{"formula": "Al2PdMn2B2", "sg": "Cmmm", "xc": "r2SCAN", "unit cell volume [Å³]": 153.4, "number of atoms in the cell": 14}
{"formula": "PrOF", "sg": "P4/nmm", "xc": "HSE06", "unit cell volume [Å³]": 79.99, "number of atoms in the cell": 6}
{"formula": "SnTi2N", "sg": "P63/mmc", "xc": "r2SCAN", "unit cell volume [Å³]": 115.9, "number of atoms in the cell": 8}
{"formula": "ZrCl3 (zirconium(III) chloride)", "sg": "P63/mcm", "xc": "vdW-DF-cx", "unit cell volume (8 atoms) [Å³]": 216.5, "volume per atom [Å³]": 27.06}
{"formula": "NaH", "sg": "Fm-3m", "xc": "PBE", "unit cell volume [Å³]": 113.0, "number of formula units Z": 4}
{"formula": "YbPd5Al2", "sg": "I4/mmm", "xc": "r2SCAN", "unit cell volume [Å³]": 249.8, "number of formula units Z": 2, "volume per atom [Å³]": 15.61}
{"formula": "Sn5Cu6", "sg": "C2/c", "xc": "BLYP", "unit cell volume [Å³]": 876.9, "number of atoms in the cell": 44}
{"formula": "InDy2Ge2", "sg": "P4/mbm", "xc": "r2SCAN", "unit cell volume (Z = 2) [Å³]": 225.1}
{"formula": "AgYO3", "sg": "Pbcm", "xc": "r2SCAN", "unit cell volume [Å³]": 263.8, "number of atoms in the cell": 20}
{"formula": "Al3Ga2N5", "sg": "R3m", "xc": "PBEsol", "unit cell volume (hexagonal axes) [Å³]": 325.2, "number of formula units Z": 3, "volume per atom [Å³]": 10.84}
{"formula": "Sn2Ca4SeO7", "sg": "Pm", "xc": "r2SCAN", "unit cell volume (14 atoms) [Å³]": 203.9}
{"formula": "B2 RhFe", "sg": "Pm-3m", "xc": "PBEsol", "unit cell volume [Å³]": 26.04, "number of formula units Z": 1}
{"formula": "AuCu3-type LuPt3", "xc": "PBE", "unit cell volume [Å³]": 68.23, "number of atoms in the cell": 4}
{"formula": "SrIrAl6", "sg": "P4/mmm", "xc": "r2SCAN", "unit cell volume (8 atoms) [Å³]": 158.6}
{"formula": "Hg7SeSTe5", "sg": "Cm", "xc": "Stillinger-Weber (force field)", "unit cell volume [Å³]": 881.7, "number of formula units Z": 2}
{"formula": "Sn2SrCaO6", "sg": "P4/mmm", "xc": "r2SCAN", "unit cell volume [Å³]": 132.4, "number of atoms in the cell": 10}
{"formula": "bcc palladium", "xc": "r2SCAN", "unit cell volume [Å³]": 30.06, "number of atoms in the cell": 2}
{"formula": "CaF2-type platinum dialuminide", "xc": "LDA", "unit cell volume (Z = 4) [Å³]": 202.9}
{"formula": "HfZrO4 (hafnium zirconate)", "sg": "Pban", "xc": "PBE", "unit cell volume [Å³]": 136.6, "number of atoms in the cell": 12, "volume per atom [Å³]": 11.38}
{"formula": "Cu2Pd3AgTa2", "sg": "I4/mmm", "xc": "EAM (force field)", "remark": "doubtful: it relaxed to a cell whose proportions differ from the given one's by over 8%", "unit cell volume (32 atoms) [Å³]": 500.5}
{"formula": "Na2MgNb4O8", "sg": "P2/m", "xc": "HSE06", "unit cell volume (Z = 1) [Å³]": 163.5, "volume per atom [Å³]": 10.90}
{"formula": "PdIrHf2Si2", "sg": "P21/c", "xc": "r2SCAN", "unit cell volume [Å³]": 380.0, "number of formula units Z": 4, "volume per atom [Å³]": 15.83}
{"formula": "SnGdI8O23Cl", "sg": "P1", "xc": "r2SCAN+rVV10", "unit cell volume [Å³]": 553.5, "number of formula units Z": 1}
{"formula": "PtRhLa", "sg": "Imma", "xc": "r2SCAN+SOC", "unit cell volume [Å³]": 231.1, "number of atoms in the cell": 12, "volume per atom [Å³]": 19.26}